Calculations on PdAu₅Bi₄ (space group No. 79) with r²SCAN yield a DOS at E_F with SOC of 0.46 per eV per atom.

Calculations on Ni₆PdPt₁₂ (space group No. 148) with r²SCAN yield an intraband plasma frequency of 3.35 eV, a Fermi velocity v_F (rms) of 2.32 ×10⁵ m/s, a resistivity–mean free path product (ρλ) of 12.8 ×10⁻¹⁶ Ω m², a minimum unscreened plasma frequency of 3.26 eV, a largest principal plasma frequency of 3.54 eV and an electrical resistivity times electron mean free path (ρ·λ) for transport along the best axis of 12.7 ×10⁻¹⁶ Ω m².

With GGA-PBEsol, we obtain for CoPd (space group R-3m) an electronic DOS in a window of about ±0.2 eV centered on the Fermi energy of 1.000 states/eV per atom, an average v_F of 3.408 10⁵ m/s, a spin polarisation in the vicinity of the Fermi level of -58.98 % and a maximum local spin moment of 1.868 Bohr magnetons. In experiments on CoPd (phase not stated), the ordered moment is 2 μB (for Co, neutron diffraction).

With GGA-PBEsol, we obtain for TaHfWMo (space group No. 216) a formation enthalpy of -0.01 eV/atom.

With r²SCAN, we obtain for YCu4P2 (space group P42/mnm) a main component V_zz of the EFG tensor at Y of -1.12 ×10²¹ V/m², an Y-site field-gradient asymmetry parameter of 0.39, a main component V_zz of the EFG tensor at Cu of -0.23 ×10²¹ V/m², a Cu-site field-gradient asymmetry parameter of 0.87, a Cu quadrupolar coupling magnitude of 1.23 MHz and a highest Cu NQR frequency of 0.686 MHz.

With r²SCAN, we obtain for Y₃Mg₇Ru (space group No. 194) an energy below which phonons contribute half of the electrical resistivity at 77 K of 13 meV.

With linear response in r2SCAN, we obtain for V₄CP₃ (space group No. 194) (spin-orbit: if heavy) an EPC constant λ of 0.25.

With r²SCAN, we obtain for Sc₄As₃Te (space group No. 65) a relative change in cell parameter a (%) for a relative volume change of 1% of 0.33, a percent change in lattice parameter b per 1% change in volume of 0.34 and a percent c-axis strain at 1% volumetric strain of 0.33.

Calculations on Ta₂Au₉Ni (space group No. 123) with SevenNet-0 (machine-learned potential) yield a lowest optical phonon frequency at Γ (imaginary shown as negative) of -79.06 cm⁻¹.

Calculations on electrons in Sr₃MoO₆ (space group No. 12) with r2SCAN+SOC yield a maximum power factor per unit relaxation time (PF/τ) at room temperature of 14 ×10¹⁰ W/(m K² s), a maximum power factor per unit relaxation time (PF/τ) at 600 K of 32 ×10¹⁰ W/(m K² s) and a maximum power factor per unit relaxation time (PF/τ) at 900 K of 39 ×10¹⁰ W/(m K² s).

With HSE06, we obtain for neutral Va_Mo (next to 5 Al and 9 Mo) in Mo₄Al₃ (space group No. 139) (calculated in a cell of 35 atoms) an electronic DOS in a window of about ±0.4 eV centered on the Fermi energy of 0.350 states/eV per atom.

With r²SCAN, we obtain for SrIn₅Ga (space group No. 123) a Ga quadrupolar coupling magnitude of 2.46 MHz and a highest Ga NQR frequency of 1.23 MHz.